Simulation summary

Au1 Cu1 Y2 (space group Amm2, orthorhombic) by DFT (r2SCAN) => Re ε_r at 633 nm wavelength -9.8, Im(ε) at 633 nm 12
Au1 Cu5 Ga2 (space group I4/mmm, tetragonal) by DFT (r2SCAN) => g(E_F) 0.29 per eV per atom
Ca1 Mg1 O2 (space group Pmmn, orthorhombic) by DFT (r2SCAN) => min. optical phonon freq. at Γ (imag. as negative) 102.5 cm^-1, average electronic part of the relative permittivity 3.371, mean long-wavelength refractive index 1.836
I4 Pb1 Rb2 (space group C2/m, monoclinic) by MACE-MPA-0 (machine-learned potential) => min. optical phonon freq. at Γ (imag. as negative) 31.68 cm^-1
amorphous InO (atomic ratio In:O = 40:60), Mo atom occupying an In site (Mo_{In}), site-averaged, E_F at the VBM, referenced to bcc Mo and tetragonal In by DFT (r2SCAN) (remark: the same calculation in HSE06 failed its lab check; a learned potential made the glass; only 1 of 6 sites gave a value) => formation energy in charge state +1 -1.67 eV
C1 Ge1 Sc2 Y1 (space group P4/mmm, tetragonal) by DFT (r2SCAN) => main component V_zz of the EFG tensor at Y -21.9 ×10²¹ V/m², quadrupole asymmetry parameter for yttrium 0.00, main component V_zz of the EFG tensor at Sc -13.4 ×10²¹ V/m², quadrupole asymmetry parameter for scandium 0.00, Sc NQCC (absolute value) 71.1 MHz, highest ν_NQR(Sc) 15.2 MHz
CaLaIrRuSn2 (space group Pmm2) by r2SCAN-L => DOS within ~0.4 eV of E_F 0.583 states/eV per atom
Cl6 K1 Tl2 Tm1 (space group R-3, rhombohedral) by r2SCAN+rVV10 => E(VB) − E(VB−1) 0.06 eV
Cd3HfSe2Br6 (space group P21/c) by PET-OMat-S (machine-learned potential) (remark: without LO-TO splitting) => top zone-centre optical mode 228 cm^-1
O6 Ru1 Sc1 Y1 (space group P-31c, trigonal) by DFT (r2SCAN) => elastic stiffness constant C11 275 GPa, elastic stiffness constant C12 137 GPa, elastic stiffness constant C13 111 GPa, elastic stiffness constant C33 167 GPa, elastic stiffness constant C44 79.9 GPa, elastic stiffness constant C15 18.5 GPa
C3 Ge2 Pb1 Si4 (space group Cm, monoclinic) by hybrid DFT (HSE06) (remark: doubtful) => computed energy band gap 0.22 eV
Te0.051W0.949S2 (space group R3m, rhombohedral), disordered solid solution by r2SCAN+rVV10 (remark: The semilocal gap was 0.05 eV narrower at other k-points than at the end members' valleys, so the gap is too wide by about that) => heat of mixing 40.3 meV atom⁻¹, interaction parameter Ω 2.487 eV per shared site, calculated density 7.35 g/cm³, relative volume deviation from Vegard's law 0.3 %
36H-SiC (space group P3m1), +3% uniaxial strain along [0001] by EDIP (force field) => strain energy per atom 11.70 meV atom⁻¹, σ (uniaxial, tension positive) 12.03 GPa
Mo1 Se4 Ta2 Te2 (space group P-6m2, hexagonal) by r2SCAN+rVV10 => volume 24.1 Å³ per atom
V2MoB4 (space group Immm) by DFT (r2SCAN) => Re ε_r at 633 nm wavelength -1.5, Im(ε) at 633 nm 19
Ca1 La3 Te4 (space group Cmmm, orthorhombic) by r2SCAN+rVV10 => magnetic moment 0.00 μB/atom
Ag1 Ga5 Mg6 (space group Cmmm, orthorhombic) by DFT (r2SCAN) => Re ε_r at 633 nm wavelength -16, Im(ε) at 633 nm 12
Ra4AsBr4 (space group C2/m) by r2SCAN+rVV10 => N(E_F) with SOC 0.42 per eV per atom
La1 O4 Ta1 (space group I4_1/amd, tetragonal), same cell size and shape as LaVO4 by DFT (PBEsol) => min. optical phonon freq. at Γ (imag. as negative) -88.15 cm^-1
Ag4 Cu1 O8 Pd3 (space group C2/m, monoclinic) by hybrid DFT (HSE06) => computed energy band gap 0.00 eV
B1 O12 S3 Y1 (space group C2/c, monoclinic), Ge atom occupying a B lattice site (Ge_{B}) by hybrid DFT (HSE06) => (+/-) defect level above the top of the valence band 3.56 eV, (+/-) defect level below the bottom of the conduction band 4.01 eV
P63mc GaN(0001)A on Fddd SrN6(001) by r2SCAN+rVV10 => separation work 1.20 J m⁻², minimum distance across the interface d_min 2.08 angstrom, interface dipole barrier 0.0367 eV
Sc4SnBiN2 (space group P-6m2), O substituting for N, 1 in 8 by hybrid DFT (HSE06) => DOS within ~0.4 eV of E_F 0.381 states/eV per atom
O4 Pt1 Rb4 (space group I4/m, tetragonal) by hybrid DFT (HSE06) => computed energy band gap 0.93 eV